Compound; Space group; Functional; Result
monoclinic CaMnP4O12; C2/c; r²SCAN+U; "Vzz at the Ca nucleus -1.44 ×10²¹ V/m²; Ca quadrupolar asymmetry parameter ηQ 0.50; size of the Ca NMR quadrupolar coupling CQ 1.42 MHz; highest NQR transition frequency for Ca 0.297 MHz; Vzz at the Mn nucleus -2.20 ×10²¹ V/m²; Mn quadrupolar asymmetry parameter ηQ 0.41"
Sr6CaSn(BO3)6; R-3; r²SCAN; "Vzz at the Sr nucleus 6.69 ×10²¹ V/m²; Sr quadrupolar asymmetry parameter ηQ 0.73; size of the Sr NMR quadrupolar coupling CQ 49.4 MHz; highest NQR transition frequency for Sr 7.86 MHz; Vzz at the Ca nucleus -1.68 ×10²¹ V/m²; Ca quadrupolar asymmetry parameter ηQ 0.00"
BaSr2CaPd; P4/mmm; r²SCAN; "Vzz at the Sr nucleus -7.72 ×10²¹ V/m²; size of the Sr NMR quadrupolar coupling CQ 57.0 MHz; highest NQR transition frequency for Sr 9.49 MHz; Vzz at the Ca nucleus -3.77 ×10²¹ V/m²"
M-type gadolinium orthotantalate; C2/c; r²SCAN; "Vzz at the Gd nucleus -7.81 ×10²¹ V/m²; Gd quadrupolar asymmetry parameter ηQ 0.97; size of the Gd NMR quadrupolar coupling CQ 240 MHz; highest NQR transition frequency for Gd 137 MHz; Vzz at the Ta nucleus -25.8 ×10²¹ V/m²; Ta quadrupolar asymmetry parameter ηQ 0.15"
ZrNbMn2; P4/mmm; r²SCAN; "Vzz at the Zr nucleus -6.95 ×10²¹ V/m²; Zr quadrupolar asymmetry parameter ηQ 0.00; size of the Zr NMR quadrupolar coupling CQ 29.6 MHz; highest NQR transition frequency for Zr 8.88 MHz; Vzz at the Nb nucleus 5.01 ×10²¹ V/m²; Nb quadrupolar asymmetry parameter ηQ 0.00"
monoclinic KAgHfSeS2; P21/m; r²SCAN; "Vzz at the K nucleus -0.90 ×10²¹ V/m²; K quadrupolar asymmetry parameter ηQ 0.83; size of the K NMR quadrupolar coupling CQ 1.31 MHz; highest NQR transition frequency for K 0.725 MHz; Vzz at the Ag nucleus -1.20 ×10²¹ V/m²; Ag quadrupolar asymmetry parameter ηQ 0.15"
trigonal intermetallic Sr6Pt2Ag; P-31m; r²SCAN; "Vzz at the Sr nucleus 4.82 ×10²¹ V/m²; Sr quadrupolar asymmetry parameter ηQ 0.77; size of the Sr NMR quadrupolar coupling CQ 35.6 MHz; highest NQR transition frequency for Sr 5.63 MHz; Ag quadrupolar asymmetry parameter ηQ 0.00"
tetragonal intermetallic ScZr4Cu; P4/mmm; r²SCAN; "Vzz at the Sc nucleus -0.28 ×10²¹ V/m²; Sc quadrupolar asymmetry parameter ηQ 0.00; size of the Sc NMR quadrupolar coupling CQ 1.51 MHz; highest NQR transition frequency for Sc 0.324 MHz; Vzz at the Cu nucleus -3.03 ×10²¹ V/m²; Cu quadrupolar asymmetry parameter ηQ 0.00"
monoclinic thallium cobalt iridium chloride TlCoIrCl6; C2; r²SCAN+U+rVV10; "Vzz at the Tl nucleus -9.03 ×10²¹ V/m²; Tl quadrupolar asymmetry parameter ηQ 0.02; Vzz at the Co nucleus 8.64 ×10²¹ V/m²; Co quadrupolar asymmetry parameter ηQ 0.04; size of the Co NMR quadrupolar coupling CQ 87.7 MHz; highest NQR transition frequency for Co 18.8 MHz"
monoclinic intermetallic Ag4Zn5Ga2; C2/m; r²SCAN; "Vzz at the Ga nucleus -5.02 ×10²¹ V/m²; Ga quadrupolar asymmetry parameter ηQ 0.97; size of the Ga NMR quadrupolar coupling CQ 20.8 MHz; highest NQR transition frequency for Ga 11.9 MHz"
triclinic C26H24CoF2N8O10; P-1; r²SCAN+rVV10; "Vzz at the Co nucleus 11.1 ×10²¹ V/m²; Co quadrupolar asymmetry parameter ηQ 0.33; size of the Co NMR quadrupolar coupling CQ 113 MHz; highest NQR transition frequency for Co 23.9 MHz; Vzz at the F nucleus 28.7 ×10²¹ V/m²; F quadrupolar asymmetry parameter ηQ 0.07"
rhombohedral intermetallic AgZnIn2; R-3m; r²SCAN; "Vzz at the Ag nucleus -3.52 ×10²¹ V/m²; Ag quadrupolar asymmetry parameter ηQ 0.00; Vzz at the Zn nucleus -4.09 ×10²¹ V/m²; Zn quadrupolar asymmetry parameter ηQ 0.00; size of the Zn NMR quadrupolar coupling CQ 12.1 MHz; highest NQR transition frequency for Zn 3.62 MHz"
tetragonal intermetallic Lu2Au2Sn; P42/mnm; r²SCAN; "Vzz at the Sn nucleus 4.65 ×10²¹ V/m²; Sn quadrupolar asymmetry parameter ηQ 0.00"
tetragonal intermetallic Ca5Cu2Ag; I4/mcm; r²SCAN; "Vzz at the Cu nucleus -2.25 ×10²¹ V/m²; Cu quadrupolar asymmetry parameter ηQ 0.33; size of the Cu NMR quadrupolar coupling CQ 11.9 MHz; highest NQR transition frequency for Cu 6.08 MHz; Vzz at the Ag nucleus -4.84 ×10²¹ V/m²; Ag quadrupolar asymmetry parameter ηQ 0.00"
monoclinic intermetallic La3YCo2; C2/m; r²SCAN; Vzz at the Y nucleus 5.55 ×10²¹ V/m²
La3Sb2Se; Fddd; r²SCAN+rVV10; "Vzz at the Se nucleus -1.11 ×10²¹ V/m²; Se quadrupolar asymmetry parameter ηQ 0.18"